Calculated properties

Ba2CuN2 (I4/mmm) / DFT-r2SCAN / field gradient Vzz (Ba): 12.7 ×10²¹ V/m² / field gradient's asymmetry (Ba): 0.00 / quadrupole coupling size (Ba): 72.5 MHz / highest NQR line (Ba): 36.2 MHz / field gradient Vzz (Cu): -12.3 ×10²¹ V/m² / field gradient's asymmetry (Cu): 0.00
orthorhombic K$_2$VBr$_2$F$_4$ (Fmmm, no. 69) / r2SCAN+U / field gradient Vzz (K): -1.61 ×10²¹ V/m² / field gradient's asymmetry (K): 0.02 / quadrupole coupling size (K): 2.35 MHz / highest NQR line (K): 1.18 MHz / field gradient Vzz (V): -9.98 ×10²¹ V/m² / field gradient's asymmetry (V): 0.14
orthorhombic YRu$_2$Ge$_3$ (Cmcm, no. 63) / DFT-r2SCAN / field gradient Vzz (Y): -3.60 ×10²¹ V/m² / field gradient's asymmetry (Y): 0.73
Ca2Pt2In3 (C2/m) / DFT-r2SCAN / field gradient Vzz (Ca): -2.77 ×10²¹ V/m² / field gradient's asymmetry (Ca): 0.42 / quadrupole coupling size (Ca): 2.74 MHz / highest NQR line (Ca): 0.576 MHz
cubic HfAu$_3$Al (Pm$\bar{3}$m, no. 221) / DFT-r2SCAN / field gradient Vzz (Hf): 11.0 ×10²¹ V/m² / field gradient's asymmetry (Hf): 0.00 / field gradient Vzz (Al): 0.31 ×10²¹ V/m² / field gradient's asymmetry (Al): 0.00
monoclinic ScTi$_2$TaN$_4$ (P2/m, no. 10) / DFT-r2SCAN / field gradient Vzz (Sc): -0.28 ×10²¹ V/m² / field gradient's asymmetry (Sc): 0.44 / quadrupole coupling size (Sc): 1.48 MHz / highest NQR line (Sc): 0.311 MHz / field gradient Vzz (Ta): -4.58 ×10²¹ V/m² / field gradient's asymmetry (Ta): 0.44
orthorhombic PbSF (Cmce, no. 64) / r2SCAN+rVV10 / field gradient Vzz (Pb): -2.89 ×10²¹ V/m² / field gradient's asymmetry (Pb): 0.81 / field gradient Vzz (S): 23.7 ×10²¹ V/m² / field gradient's asymmetry (S): 0.05 / quadrupole coupling size (S): 39.8 MHz / highest NQR line (S): 19.9 MHz
cubic Mg$_3$Pt$_4$B$_3$ (I$\bar{4}$3d, no. 220) / DFT-r2SCAN / field gradient Vzz (Mg): 0.76 ×10²¹ V/m² / field gradient's asymmetry (Mg): 0.00 / quadrupole coupling size (Mg): 3.66 MHz / highest NQR line (Mg): 1.10 MHz / field gradient Vzz (B): -0.85 ×10²¹ V/m² / field gradient's asymmetry (B): 0.00
cubic silver hexafluorophosphate (Fm$\bar{3}$m, no. 225) / DFT-r2SCAN / field gradient Vzz (Ag): 0.00 ×10²¹ V/m² / field gradient Vzz (P): 0.00 ×10²¹ V/m² / field gradient Vzz (F): 20.9 ×10²¹ V/m² / field gradient's asymmetry (F): 0.00
orthorhombic Fe$_5$Si (Cmmm, no. 65) / DFT-r2SCAN / field gradient Vzz (Si): 1.37 ×10²¹ V/m² / field gradient's asymmetry (Si): 0.11
tetragonal Ca$_2$FeO$_4$ (I4$_1$/acd, no. 142) / r2SCAN+U / field gradient Vzz (Ca): -3.13 ×10²¹ V/m² / field gradient's asymmetry (Ca): 0.82 / quadrupole coupling size (Ca): 3.09 MHz / highest NQR line (Ca): 0.614 MHz / field gradient Vzz (Fe): -0.10 ×10²¹ V/m² / field gradient's asymmetry (Fe): 0.00
trigonal PbMnIrO$_6$ (P$\bar{3}$1c, no. 163) / r2SCAN+U / field gradient Vzz (O): -6.56 ×10²¹ V/m² / field gradient's asymmetry (O): 0.56 / quadrupole coupling size (O): 4.06 MHz / highest NQR line (O): 1.16 MHz
La2NiPd (P21/m) / DFT-r2SCAN / field gradient Vzz (Ni): 2.62 ×10²¹ V/m² / field gradient's asymmetry (Ni): 0.20 / quadrupole coupling size (Ni): 10.3 MHz / highest NQR line (Ni): 5.16 MHz / field gradient Vzz (Pd): 6.22 ×10²¹ V/m² / field gradient's asymmetry (Pd): 0.83
monoclinic C$_{13}$H$_8$F$_2$O (C2/c, no. 15) / r2SCAN+rVV10 / field gradient Vzz (O): -17.9 ×10²¹ V/m² / field gradient's asymmetry (O): 0.21 / quadrupole coupling size (O): 11.1 MHz / highest NQR line (O): 3.30 MHz / field gradient Vzz (F): 27.1 ×10²¹ V/m² / field gradient's asymmetry (F): 0.21
tetragonal IrAgIn$_4$ (I4/mcm, no. 140) / DFT-r2SCAN / field gradient Vzz (Ag): -11.6 ×10²¹ V/m² / field gradient's asymmetry (Ag): 0.00 / field gradient Vzz (In): 13.1 ×10²¹ V/m² / field gradient's asymmetry (In): 0.93 / quadrupole coupling size (In): 245 MHz / highest NQR line (In): 37.7 MHz
rhombohedral Ba$_2$RuPtGa$_6$ (R$\bar{3}$m, no. 166) / DFT-r2SCAN / field gradient Vzz (Ba): -8.13 ×10²¹ V/m² / field gradient's asymmetry (Ba): 0.00 / quadrupole coupling size (Ba): 46.4 MHz / highest NQR line (Ba): 23.2 MHz / field gradient's asymmetry (Ru): 0.00